Within r2SCAN meta-GGA, Hf<sub>4</sub>MnRu<sub>3</sub> (No. 47) is found to have a distance to the convex hull of 37 meV per atom, an energy of cohesion of 6.59 eV/atom, a DOS at the Fermi level of 0.31 per eV per atom, a band value of the electronic specific heat coefficient of 5.92 mJ/(mol K²), a density ρ of 13.46 g cm⁻³ and a formation energy E<sub>f</sub> calculated with spin–orbit coupling (SOC) of -0.657 eV/atom.